SrRhSn2 (space group Cmcm) / r2SCAN meta-GGA / magnetic moment 0.00 μB per formula unit
Nd2AlGaO6 (space group R-3) / revTPSS (remark: another spin order may be lower) / net magnetic moment 6.0 μB/formula unit
HfTe3 (hafnium tritelluride) (space group P21/m) / vdW-DF3-opt2 / total spin moment 0.00 μB/formula unit
Rb2NiBi2 (space group Cmcm) / DFT (PBEsol) / total spin moment 0.06 μB per formula unit
Ge2S3 (space group Cmcm) / r²SCAN+rVV10 / net magnetic moment 0.00 μB per formula unit
HfTa2C2 (space group P63mc) / r2SCAN meta-GGA / net magnetic moment 0.00 μB/formula unit
YInSe3 (space group R3m) / r²SCAN+D4 / net magnetic moment 0.00 μB/formula unit
Cs4PbCl6 (space group R-3c) / r²SCAN+rVV10 / net magnetic moment 0.00 μB/formula unit
Mo5Si2P (space group I4/mcm) / DFT (PBE) / total magnetic moment 0.00 μB/formula unit
Mg3CdSe4 (space group P-43m) / r²SCAN+rVV10 / net magnetic moment 0.00 μB per formula unit
Ba4SrV5O14 (space group P-3m1) / r2SCAN meta-GGA (remark: another spin order may be lower) / total spin moment 4.99 μB/formula unit
Co4AlGe3 (space group R3) / DFT (PBEsol) / total spin moment per formula unit 0.99 μB